Calculated properties

According to r²SCAN+rVV10 shifted to the HSE06 gap, C7NBrF4 [Pna21] has an onset of direct absorption at 1 per μm of 4.24 eV, a theoretical onset above band gap of 0.02 eV, an onset of direct absorption at 10 per μm of 4.32 eV, a direct absorption at 589 nm of 0.00 per μm and an efficiency of an ideal solar cell 0.5 μm thick by direct absorption of 0.0 %. At the HSE06 level, Li3Pm2Te6Y [C2/m] (remark: 4f levels left out) shows a theoretical least direct gap of 2.10 eV, a theoretical band gap with spin-orbit coupling of 1.16 eV and a theoretical least direct gap with spin-orbit coupling of 2.02 eV. According to PET-MAD-S 1.6 (machine-learned potential), Al2Se5 [I4/m] ((001) in-plane biaxial strain of +1%, no out-of-plane cell relaxation) has an energy relative to the unstrained cell of 0.720 meV/atom and a mean in-plane stress, positive in tension of 0.442 GPa. At the Boltzmann equation in PET-OMat, on a structure that the potential relaxed and DFT didn't level, BaMnO6SrU [P2_1] (temperature: 300) shows a mean lattice thermal conductivity at 300 K by the Boltzmann equation in a learned potential of 1.82 W/(m K), a lattice thermal conductivity in its best direction at 300 K by the Boltzmann equation in a learned potential of 1.92 W/(m K), a lattice thermal conductivity in its worst direction at 300 K by the Boltzmann equation in a learned potential of 1.65 W/(m K), a ratio of the best direction's lattice thermal conductivity to the worst's at 300 K by the Boltzmann equation in a learned potential of 1.17, a mean lattice thermal conductivity with one isotope of each element at 300 K by the Boltzmann equation in a learned potential of 1.82 W/(m K) and a mean width of the phonons, as a share of their frequency, at 300 K by the Boltzmann equation in a learned potential of 4.32 %. According to HSE06, stannite Cu2S4SiZn ((110) in-plane biaxial strain of +0.8%) has a theoretical band gap of 2.52 eV. In experiments on unstrained Cu2S4SiZn (orthorhombic, wurtzite-derived, Pmn21), the band gap is 3.25 eV. At the r²SCAN+rVV10 level, ordered AgBr0.75Cl0.25 [Pmmn] shows a formation energy of -0.43 eV per atom. According to r²SCAN, against HSE06's band edges, a Zn atom occupying a Ga lattice site (ZnGa) in Ag2Ga2S3Se [C2] has a defect's acceptor level, above the valence-band top of 0.11 eV and a defect's deepest level, from the nearer band edge of 0.11 eV. At the r²SCAN+rVV10 level, CdNa2Se2 [P3m1] shows a formation energy of -1.04 eV per atom. At the r²SCAN with HSE06's shift level, amorphous Al60Si40 oxide (remark: a learned potential made the glass) shows a theoretical Tauc gap of 6.115 eV and a refractive index at 633 nm of 1.578. At the r²SCAN+rVV10 level, C14H16CdN2O6S [C2/c] shows a field gradient Vzz (N) of -6.46 ×10²¹ V/m², a field gradient's asymmetry (N) of 0.11, a quadrupole coupling size (N) of 3.19 MHz, a highest NQR line (N) of 2.48 MHz, a field gradient Vzz (Cd) of -9.86 ×10²¹ V/m² and a field gradient's asymmetry (Cd) of 0.90. At the r²SCAN+rVV10 level, CeCs2La2Se6 [C2/m] shows a mean Bader basin volume (Cs) of 39.7 Å³, a mean Bader basin volume (La) of 22.4 Å³, a mean Bader basin volume (Ce) of 19.7 Å³ and a mean Bader basin volume (Se) of 40.8 Å³. According to r²SCAN+U+rVV10, RbHgFe2Br8 [P-1] has a distance to the next valence band of its spin of 0.00 eV. According to r2SCAN, Al6Pd4Sr [P-6m2] has a volume of 17.2 Å³ per atom. According to r2SCAN, Au3Cr [Pm-3m] (same cell size and shape as CrIr3) has a lowest optical phonon at the zone centre (negative if imaginary) of 138.5 cm⁻¹. At the r²SCAN + SOC level, holes in ordered In0.5Al0.5Te [I4/mcm] (remark: The undoped crystal's own electrons and holes change the coefficient by 10 μV/K or more up to 10¹⁹ per cm³ at 300 K, up to 10¹⁹ at 600 K and up to 10²⁰ at 900 K, and the second set's often at heavier doping and lower temperature too. Those values hang on the gap, and on giving electrons and holes the same relaxation time. r2SCAN usually makes a gap too narrow. HSE06 gives these bands a gap of 0.18 eV) shows a Seebeck coefficient at 600 K (doping 1e+18 per cm³) of 46 μV/K, a Seebeck coefficient at 600 K (doping 1e+19 per cm³) of 99 μV/K, a Seebeck coefficient at 600 K (doping 1e+20 per cm³) of 139 μV/K and a Seebeck coefficient at 600 K (doping 1e+21 per cm³) of 34 μV/K. According to r²SCAN+rVV10, SrPoS3 [Pna21] has an energy above hull of 0.0 meV/atom, a cohesive energy of 3.75 eV/atom, a density of 4.89 g/cm³ and a formation energy with spin-orbit coupling of -0.951 eV/atom.